Simulation summary

HfTi4Bi4 (space group I4/m) by r²SCAN => normalized volume derivative of the magnetic moment, (V/M)(dM/dV) 0.82, incompressibility K 54.3 GPa
Zr2NiIn5 (space group P42/mnm) by r²SCAN => main component Vzz of the EFG tensor at Ni 3.41 ×10²¹ V/m², quadrupole asymmetry parameter for nickel 0.07, unsigned quadrupole coupling constant (QCC) of Ni 13.4 MHz, highest zero-field quadrupole resonance frequency of the Ni nuclei 6.68 MHz
orthorhombic Ni5Al3 (space group Cmmm) by r²SCAN => electron–phonon coupling constant λ 0.19, percentage of the electron-phonon coupling constant λ from the three lowest branches 28 %, superconducting Tc 0.00 K, Tc^aniso 0.00 K, renormalized Sommerfeld coefficient γ0(1 + λep) 11 mJ/(K² mol of formula units), D(EF) including both spins 0.47 per eV per atom
Sr2LaAu3 (space group Cmmm) by r²SCAN => Sr 4d partial density of states at the Fermi level per eV per Sr atom 0.67, La 5d partial density of states at the Fermi level per eV per La atom 1.07, La 4f partial density of states at the Fermi level per eV per La atom 0.14, Au 5d partial density of states at the Fermi level per eV per Au atom 0.070